Calculations on holes in rhombohedral As2K4Zn (R-3m, No. 166) with r²SCAN with spin–orbit coupling (remark: The undoped crystal's own electrons and holes change the coefficient by 10 μV/K or more up to 10¹⁸ per cm³ at 900 K, and the second set's often at heavier doping and lower temperature too. Those values hang on the gap, and on giving electrons and holes the same relaxation time. r2SCAN usually makes a gap too narrow. HSE06 gives these bands a gap of 1.41 eV) yield a Seebeck coefficient at 900 K (doping 1e+18 per cm³) of 311 μV/K, a Seebeck coefficient at 900 K (doping 1e+19 per cm³) of 609 μV/K, a Seebeck coefficient at 900 K (doping 1e+20 per cm³) of 417 μV/K and a Seebeck coefficient at 900 K (doping 1e+21 per cm³) of 215 μV/K.